Calculated properties

self-consistent phonons (a learned potential corrected by r2SCAN+rVV10, on DFT's structure as the potential relaxed it when warm) run on tetragonal thallium monoselenide finished: lowest temperature of dynamical stability from SCPH with an r2SCAN-corrected MLIP = 0.0 K, SCPH anharmonicity σ at T = 600 K excluding zero-point fluctuations (interatomic potential corrected to the r2SCAN level) = 0.41, lowest cell-doubling ω_static (SCPH, 600 K, r2SCAN-corrected MLP) = 16 1/cm, lowest static optical phonon frequency at Γ (SCPH, r²SCAN-corrected potential, 600 K) = 22 1/cm, static ω of the lowest optical phonon at Γ (if polar, T = 600 K, SCPH, r²SCAN-corrected ML potential) = 22 1/cm, minimum static SCPH frequency in the supercell at 600 K with a machine-learned potential corrected to r2SCAN = 15 1/cm